Computed values

vdW-DF3-opt1 run on HfIr [P4/mmm, #123], in the NbIr lattice finished: lowest zone-center optical phonon frequency (negative if imaginary) = 124.1 1/cm
r²SCAN+rVV10 run on KPd2Te3 [R-3m] finished: Vzz at the K nucleus = -0.99 ×10²¹ V/m², (Vxx − Vyy)/Vzz at the K site = 0.00, unsigned quadrupole coupling constant (QCC) of K = 1.45 MHz, K NQR frequency ν_NQR (highest line) = 0.724 MHz, Vzz at the Te nucleus = -11.8 ×10²¹ V/m², (Vxx − Vyy)/Vzz at the Te site = 0.31
DFT-r2SCAN run on CaLa2Al2 [Cmmm, #65] finished: energy above hull (E_hull) = 66 meV/atom, cohesion energy = 3.74 eV per atom, D_calc = 3.79 g cm⁻³
r²SCAN+rVV10 run on C10H14BrN3O2 [Cc, #9] finished: electron occupation of the 2p subshell per carbon atom = 2.7, occupied C 2p band centre relative to the VBM = -5.18 eV, electron occupation of the 1s subshell per hydrogen atom = 0.6, occupied H 1s band centre relative to the VBM = -6.43 eV, electron occupation of the 2p subshell per oxygen atom = 5.0, occupied O 2p band centre relative to the VBM = -4.15 eV